cubic Ba₂ZnTeO₆ in Fm3̄m / r²SCAN / total magnetic moment per formula unit 0.00 μB
cubic Ce-Pd-Bi compound Ce₃Pd₃Bi₄ in I4̄3d / GGA-PBEsol / net magnetic moment 0.00 μB/formula unit